Simulation summary

Formula & Symmetry & System & Theory & WF [eV] \\
\hline
Ta₃CN₂ & Amm2 & (010) slab, 18.5 Å film & PBE & 4.4 \\